According to r²SCAN, Ba<sub>2</sub>Ca(BO<sub>3</sub>)<sub>2</sub> (space group R-3m) has a vibrational entropy at 50 K of 25 J/(mol K), a vibrational entropy at 100 K of 75 J/(mol K), a vibrational entropy at 200 K of 166 J/(mol K), a vibrational entropy at 298 K of 236 J/(mol K), a vibrational entropy at 600 K of 388 J/(mol K) and a vibrational entropy at 1000 K of 516 J/(mol K).
According to r²SCAN, YMgAlGe2 (space group P3m1) has an energy above hull (E<sub>hull</sub>) of 0.0 meV/atom, a cohesive energy of 4.02 eV/atom, a DOS at the Fermi level of 0.13 per eV per atom, a γ<sub>band</sub> of 1.50 mJ/(mol K²) and a crystal density of 4.36 g/cm³.
At the r²SCAN level, La2Ir3ZnAs4 (space group P-4m2) shows an energy above hull (E<sub>hull</sub>) of 97 meV/atom, a cohesive energy of 5.07 eV/atom, a DOS at the Fermi level of 0.38 per eV per atom, a γ<sub>band</sub> of 9.0 mJ/(mol K²), a crystal density of 10.62 g/cm³ and a formation enthalpy with spin-orbit coupling of -0.845 eV/atom.
At the PBEsol+DMFT level, SrNi<sub>2</sub>Ge (space group P6<sub>3</sub>/mmc) shows an electronic specific heat coefficient of 6.544 mJ/(mol K²).
According to PBEsol+DMFT, Ir<sub>2</sub>AgRu<sub>4</sub> (space group Imm2) (external pressure of 6 GPa) has an electronic specific heat coefficient of 18.263 mJ/(mol K²).
According to PBEsol+DMFT, RuPdNi2B2 (space group Fmm2) has an electronic specific heat coefficient of 8.610 mJ/(mol K²).
At the r²SCAN level, Zr<sub>2</sub>Ir<sub>2</sub>Ga (space group Immm) shows an energy above hull (E<sub>hull</sub>) of 72 meV/atom, a cohesive energy of 6.57 eV/atom, a DOS at the Fermi level of 0.72 per eV per atom, a γ<sub>band</sub> of 8.45 mJ/(mol K²), a crystal density of 11.72 g/cm³ and a formation enthalpy with spin-orbit coupling of -0.873 eV/atom.
According to PBEsol+DMFT, Gd<sub>3</sub>CoSn (space group Pm-3m) has an electronic specific heat coefficient of 9.670 mJ/(mol K²).
At the r²SCAN level, La<sub>2</sub>YIn (space group I4/mmm) shows an energy above hull (E<sub>hull</sub>) of 38 meV/atom, a cohesive energy of 3.94 eV/atom, a DOS at the Fermi level of 1.12 per eV per atom, a γ<sub>band</sub> of 10.60 mJ/(mol K²) and a crystal density of 6.39 g/cm³.
At the PBEsol+DMFT level, Mo (space group Im-3m) (under uniaxial strain of -3% in the [001] direction) shows an electronic specific heat coefficient of 1.593 mJ/(mol K²). In the lab, unstrained Mo (bcc, Im-3m) shows a Sommerfeld coefficient of 1.8 mJ/(mol K²).
At the r2SCAN+rVV10 level, Si<sub>0.51</sub>Sr<sub>0.3</sub>Al<sub>0.19</sub>O<sub>1.187</sub>N<sub>0.278</sub> glass (remark: a learned potential made the glass) shows a vibrational entropy S<sub>vib</sub> at 300 K of 2.02 k_B per atom and a ZPE of 89.2 meV/atom.
At the PBEsol+DMFT level, CoFe<sub>2</sub>Se<sub>4</sub> (space group C2/m) shows an electronic specific heat coefficient of 34.356 mJ/(mol K²).